First-principles data

Compound  Symmetry  Method  Remark  Result
Sn₃Se₂Te  Immm, orthorhombic  DFT-PBE  -  volume of the unit cell 352.4 Å³; number of formula units Z 2; volume per atom 29.36 Å³
InGaSe2  R3m  SevenNet-0+D3(BJ) (machine-learned potential)  -  conventional cell volume (hexagonal axes) 325.9 Å³; number of atoms in the cell 12; volume per atom 27.15 Å³
Ru₇Ga₃  C2/m, monoclinic  HSE12s  -  conventional cell volume (Z = 2) 268.8 Å³; volume per atom 13.44 Å³
K3ClBr2  P-3m1  DFT-PBEsol  -  unit cell volume (Z = 1) 200.9 Å³
SrTiO₃  P4mm, tetragonal  DFT-PBE  -  unit cell volume 61.79 Å³; number of atoms in the cell 5
RbAg₂ZnF₈  P1̄, triclinic  DFT-r2SCAN  -  volume of the conventional unit cell (Z = 1) 190.1 Å³
Magnéli phase V5O9  P-1  vdW-DF2  -  unit cell volume 299.0 Å³; number of formula units Z 2; volume per atom 10.68 Å³
IrV2NbO8  Cmmm  DFT-PBEsol  -  unit-cell volume 248.7 Å³; number of atoms in the cell 24
Au₄Ni  I4/mmm, tetragonal  DFT-PBEsol  -  volume of the unit cell (10 atoms) 156.4 Å³
C₂₆H₈Br₂F₁₄N₂O₄  P1̄, triclinic  r2SCAN+D3(BJ)  -  cell volume V (Z = 1) 635.3 Å³
Ti₃O₅  Cc, monoclinic  r2SCAN+U  -  volume of the conventional unit cell (Z = 4) 349.8 Å³
Ag₂InGaSe₄  I4̄, tetragonal  PET-OMat-S+D3(BJ) (machine-learned potential)  -  unit cell volume 419.4 Å³; number of formula units Z 2; volume per atom 26.21 Å³
Ti₃Mo₃IrAl  R3, rhombohedral  r2SCAN+D3(BJ)  -  unit cell volume (hexagonal axes, Z = 3) 364.3 Å³
ScRuCoIn  F4̄3m, cubic  PET-OMat-S (machine-learned potential)  -  unit cell volume (16 atoms) 256.5 Å³; volume per atom 16.03 Å³
ZrW2O8  P213  rVV10  -  unit cell volume 803.4 Å³; number of formula units Z 4; volume per atom 18.26 Å³
Hf2Pt2AlSb  I-42d  PET-OMAD-S (machine-learned potential)  -  unit cell volume (24 atoms) 483.6 Å³
GaAl₇N₈  P3m1, trigonal  PET-OMat-S+D3(BJ) (machine-learned potential)  -  unit cell volume 168.7 Å³; number of formula units Z 1
ZrTa2N  P4/nmm  DFT-r2SCAN  -  cell volume V 123.2 Å³; number of atoms in the cell 8
LaYAl₂O₆  R32, rhombohedral  PET-MAD-S 1.6 (machine-learned potential)  -  volume of the unit cell (hexagonal axes) 315.6 Å³; number of formula units Z 3
Nb3VTe8  P-6m2  r2SCAN+D3(BJ)  -  unit cell volume 320.9 Å³; number of formula units Z 1
zinc-blende InSb  F-43m  DFT-PBEsol  -  cell volume 277.4 Å³; number of formula units Z 4
Sc₂Os₃Al  P6₃/mmc, hexagonal  DFT-r2SCAN  -  volume of the conventional unit cell 197.6 Å³; number of formula units Z 2
BaCuZnGa  R3m  DFT-HSE06  -  unit cell volume (hexagonal axes, 12 atoms) 291.8 Å³
PtNi₅Si₃  Amm2, orthorhombic  DFT-PBEsol  -  unit cell volume 208.3 Å³; number of atoms in the cell 18; volume per atom 11.57 Å³
TlCuF₆  P1̄, triclinic  DFT-r2SCAN  -  cell volume V (Z = 1) 101.7 Å³
cubic BAs  -  DFT (LDA)  -  unit cell volume (8 atoms) 107.0 Å³
AlNbO₄  Pnc2, orthorhombic  DFT-PBEsol  -  unit cell volume 120.8 Å³; number of atoms in the cell 12
K2Hf2BrCl5  Amm2  DFT-r2SCAN  -  unit cell volume 534.1 Å³; number of atoms in the cell 20
Ba6Cu3Sn3SbTe16  R3c  DFT-HSE06  -  unit cell volume (hexagonal axes, 174 atoms) 6476 Å³
FeNiO3  R-3  DFT-PBEsol  doubtful  cell volume (hexagonal axes, 30 atoms) 260.9 Å³
Cd4S3Te  Cm  DFT (LDA)  -  unit-cell volume 423.8 Å³; number of formula units Z 2
Sc₃AlN₄  R3̄m, rhombohedral  AM05  -  volume of the conventional unit cell (hexagonal axes, 24 atoms) 251.3 Å³